Calculated properties

formula & space group & theory & result \\
\hline
SnWO5 & No. 107 & DFT-PBE & unit cell volume 267.7 Å³; number of formula units Z 2 \\
double perovskite Ba2LuBiO6 & - & DFT (r2SCAN) & volume of the unit cell 621.2 Å³; number of atoms in the cell 40; volume per atom 15.53 Å³ \\